First-principles data

[r²SCAN] orthorhombic Ti2NbAl(010) surface: work function φ = 4.53 eV
[r2SCAN+rVV10] SrPd2Sn4(010) surface in Cmcm: work function φ = 4.35 eV